DFT results

| crystal | space group | functional | result |
|---|---|---|---|
| Zr4Ti2WBi | Amm2 | HSE12s | volume of the unit cell (16 atoms) 331.7 Å³ |
| AlB2N2P | P3m1 | PET-OMAD-S (machine-learned potential) | volume of the unit cell 112.8 Å³; number of atoms in the cell 12; volume per atom 9.403 Å³ |
| LuMgPt | P-62m | r²SCAN | volume of the unit cell 182.1 Å³; number of formula units Z 3 |
| HfZr2Sn3N8 | C2/m | PBE | volume of the unit cell (28 atoms) 388.2 Å³ |
| NaLiTiCoO4 | Cm | PBE | volume of the unit cell (16 atoms) 162.5 Å³ |
| GeSi2 | P3m1 | LAK | volume of the unit cell (6 atoms) 128.6 Å³ |
| NdVO3 | Pm-3m | PBEsol | volume of the unit cell (Z = 1) 55.06 Å³ |
| delta-Ni2Al3 | P-3m1 | EAM (force field) | volume of the unit cell 78.66 Å³; number of atoms in the cell 5 |
| VNbCP | P-6m2 | PBEsol | volume of the unit cell (8 atoms) 96.54 Å³ |
| Ca2N2S | C2/c | PBEsol+D3(BJ) | volume of the unit cell 322.3 Å³; number of atoms in the cell 20; volume per atom 16.12 Å³ |
| ScInPo2 | P-3m1 | PBEsol | volume of the unit cell (4 atoms) 127.5 Å³ |
| YCuSe2 | C2/m | PET-OMAD-S (machine-learned potential) | volume of the unit cell 356.0 Å³; number of atoms in the cell 16 |
| wurtzite-derived Mg2SbN3 | Cmc21 | HSEsol | volume of the unit cell (24 atoms) 317.0 Å³ |
| Rh(HF2)F2 | P21/c | r²SCAN | volume of the unit cell 131.9 Å³; number of atoms in the cell 12 |
| NaScS2 | P63/mmc | SevenNet-l3i5 (machine-learned potential) | volume of the unit cell 165.0 Å³; number of formula units Z 2 |
| FeSi | Pm-3m | r²SCAN | volume of the unit cell (Z = 1) 20.28 Å³ |
| Na3YBr6 | P21/c | r²SCAN+rVV10 | volume of the unit cell 572.8 Å³; number of formula units Z 2 |
| Ba2PdAu4Ge3 | P-4m2 | r²SCAN | volume of the unit cell 226.8 Å³; number of atoms in the cell 10; volume per atom 22.68 Å³ |
| rock salt NaBr | - | PET-MAD-S 1.6 (machine-learned potential) | volume of the unit cell 210.7 Å³; number of formula units Z 4 |
| Ta | Fm-3m | LDA | volume of the unit cell (4 atoms) 71.39 Å³; volume per atom 17.85 Å³ |
| TiTa2CN2 | P-6m2 | PET-OMat-S (machine-learned potential) | volume of the unit cell 64.78 Å³; number of atoms in the cell 6; volume per atom 10.80 Å³ |
| ordered Sn0.5Ge2.5Pb2 | Imm2 | PBEsol | volume of the unit cell 616.0 Å³; number of atoms in the cell 20 |
| Sc2Re | P-3 | r²SCAN | volume of the unit cell (69 atoms) 1408 Å³ |
| La23GdCu7AuO48 | Cm | r²SCAN+U | volume of the unit cell 2382 Å³; number of atoms in the cell 160 |
| SnSi2Ge3 | P3m1 | PBEsol | volume of the unit cell (Z = 1) 142.1 Å³; volume per atom 23.68 Å³ |
| orthorhombic ZnAs | - | r²SCAN | volume of the unit cell (Z = 8) 310.9 Å³ |
| GdTi2Ir2 | Fmmm | PBEsol | volume of the unit cell (Z = 4) 377.6 Å³; volume per atom 18.88 Å³ |
| BaPtIrGe2 | I-4m2 | PET-OMAD-S (machine-learned potential) | volume of the unit cell (Z = 2) 208.7 Å³ |
| Nd2Os3B5 | C2 | r²SCAN | volume of the unit cell 279.6 Å³; number of atoms in the cell 20 |
| RbFeOBr2 | Pbcm | r²SCAN+rVV10 | volume of the unit cell 511.4 Å³; number of formula units Z 4; volume per atom 25.57 Å³ |
| GaAlAsSb | R3m | PBE | volume of the unit cell (hexagonal axes) 320.6 Å³; number of formula units Z 3 |
| Li5ON | P63/mmc | r²SCAN | volume of the unit cell 116.8 Å³; number of atoms in the cell 14 |